Computed values

At the r2SCAN level, Cu₄Ag₂Ni (space group R3m, No. 160) shows a volume of the unit cell (hexagonal axes) of 275.0 Å³, a number of formula units Z of 3 and a volume per atom of 13.10 Å³.
According to r2SCAN+D4, spessartine (Al₂Mn₃Si₃O₁₂) has a volume of the unit cell of 1554 Å³ and a number of atoms in the cell of 160.
According to r2SCAN, VGaO₄ (space group Fd3̄m, No. 227) has a volume of the unit cell of 550.6 Å³ and a number of atoms in the cell of 48.
At the r2SCAN level, Co₃P₂ (space group P4̄m2, No. 115) shows a volume of the unit cell of 56.20 Å³, a number of formula units Z of 1 and a volume per atom of 11.24 Å³.